DFT results

Within r²SCAN, Sc3PdAl3Sn2 (P-62m) is found to have an occupation n_3d per Sc atom of 1.9, a mean energy of the filled scandium 3d states measured from the Fermi level of -2.07 eV, an occupation n_4d per Pd atom of 9.3, a mean energy of the filled palladium 4d states measured from the Fermi level of -4.38 eV, an occupation n_3p per Al atom of 2.4 and a mean energy of the filled aluminum 3p states measured from the Fermi level of -3.75 eV.
Within SevenNet-0+D3(BJ) (machine-learned potential), zinc-blende beryllium monosulfide (-0.75% (110) biaxial strain) is found to have a strain energy of 0.958 meV atom⁻¹ and an average in-plane stress (tensile positive) of -1.472 GPa.